Calculated properties

formula	theory	remark	result
ErMg(110)/rhombohedral GeTe(11-20) interface	r2SCAN+rVV10	this method failed a lab check: work of separation	work of separation per unit area 1.99 J m⁻²
In(110)/TiRe(110) interface, lattice match 3	r2SCAN+rVV10	-	work of separation per unit area 2.74 J m⁻²; shortest interfacial contact distance 2.77 Å; V_CPD -0.602 eV
Al(100)/monoclinic Al2O3(100) interface	r2SCAN+rVV10	this method failed a lab check: work of separation	work of separation per unit area 0.347 J m⁻²
TbHg(111)/Ga(100) interface	r2SCAN+rVV10	-	work of separation per unit area 2.22 J m⁻²; shortest interfacial contact distance 2.90 Å; V_CPD -1.76 eV